Calculated properties

We ran DFT-r2SCAN on potassium trifluoroargentate(II) (space group P21/c, No. 14) and found that its unit cell volume is 318.8 Å³ and its number of formula units Z is 4.
We ran PET-MAD-S 1.6 (machine-learned potential) on Cd2PCl (space group P3m1) and found that its unit cell volume (4 atoms) is 111.2 Å³.
When GdCoGe3 (space group I4mm, No. 107) is calculated with DFT-r2SCAN, the cell volume (10 atoms) is 176.1 Å³.
We ran DFT-PBE on Tm2V3Mn2Ga12 (space group R-3m, No. 166) and found that its volume of the conventional unit cell (hexagonal axes) is 953.0 Å³ and its number of atoms in the cell is 57.
We ran DFT-PBEsol on RuC2 (space group Immm, No. 71) and found that its cell volume (6 atoms) is 53.57 Å³ and its volume per atom is 8.929 Å³.
When NaMo2O4F5 (space group C2) is calculated with HSE06+D3, the volume of the unit cell (24 atoms) is 368.4 Å³.
When Y3AsSe2 (space group Immm, No. 71) is calculated with DFT-r2SCAN, the unit cell volume (12 atoms) is 290.2 Å³ and the volume per atom is 24.18 Å³.
We ran DFT-PBEsol on Ca3NiTiO6 (space group R-3c, No. 167) and found that its volume of the unit cell (hexagonal axes) is 771.5 Å³ and its number of formula units Z is 6.
When 3R-calcium disilicide (space group R-3m, No. 166) is calculated with DFT-r2SCAN, the unit cell volume (hexagonal axes, Z = 3) is 202.0 Å³.
When BaSrLaFeO6 (space group F-43m) is calculated with WC (remark: not the ground state), the volume of the unit cell is 573.1 Å³ and the number of formula units Z is 4.
When Ir2NiSi6 (space group I4/mmm, No. 139) is calculated with PET-OMat-S (machine-learned potential), the cell volume (18 atoms) is 267.2 Å³ and the volume per atom is 14.85 Å³.
We ran DFT-r2SCAN on AgMn2FeSe4 (space group P-42m, No. 111) and found that its unit cell volume is 197.3 Å³ and its number of formula units Z is 1.
When Ba3Au4Se4F2 (space group Fmmm, No. 69) is calculated with r2SCAN+rVV10, the unit cell volume is 1269 Å³ and the number of atoms in the cell is 52.
When CsCrGe2Br8 (space group P-3) is calculated with r2SCAN+U+rVV10, the cell volume V (Z = 1) is 368.4 Å³.
We ran DFT-PBEsol on lithium indium oxide (space group I41/amd, No. 141) and found that its cell volume V is 174.5 Å³ and its number of formula units Z is 4.
We ran r2SCAN+SOC on Hf3SnO8 (space group P-43m, No. 215) and found that its volume of the unit cell (12 atoms) is 132.5 Å³ and its volume per atom is 11.04 Å³.
When CaAlGeH (space group R-3m) is calculated with r2SCAN+rVV10, the unit cell volume (hexagonal axes) is 869.8 Å³, the number of formula units Z is 12 and the volume per atom is 18.12 Å³.
When rutile titanium dioxide is calculated with SevenNet-0 (machine-learned potential), the cell volume V is 64.21 Å³ and the number of atoms in the cell is 6.
We ran DFT-r2SCAN on minrecordite (CaZnC2O6) and found that its volume of the unit cell (hexagonal axes) is 321.1 Å³, its number of atoms in the cell is 30 and its volume per atom is 10.70 Å³.
We ran SevenNet-l3i5 (machine-learned potential) on HfO2 (space group Pca21) and found that its conventional cell volume is 135.3 Å³ and its number of formula units Z is 4.
When Na2GeSe3 (space group Cmc21, No. 36) is calculated with r2SCAN+rVV10, the cell volume V (Z = 4) is 679.0 Å³ and the volume per atom is 28.29 Å³.
We ran PET-MAD-S 1.6+D3(BJ) (machine-learned potential) on ZnSnS3 (space group R3c, No. 161) and found that its cell volume V (hexagonal axes) is 594.5 Å³ and its number of formula units Z is 6.
We ran DFT-r2SCAN on NiSi3 (space group Cmcm, No. 63) and found that its volume of the conventional unit cell is 267.7 Å³, its number of formula units Z is 4 and its volume per atom is 16.73 Å³.
When tin dioxide (space group P6222, No. 180) is calculated with PBEsol+D3(BJ), the conventional cell volume (9 atoms) is 199.0 Å³ and the volume per atom is 22.11 Å³.